| Compound | Space group | Functional | Result |
|---|---|---|---|
| Al8Cr3Te16 | P-3m1 | r2SCAN+rVV10 | volume of the conventional unit cell 820.3 Å³; number of formula units Z 1 |
| beta-Si₃N₄ | - | PET-MAD-S 1.6 (machine-learned potential) | cell volume V (Z = 2) 145.5 Å³ |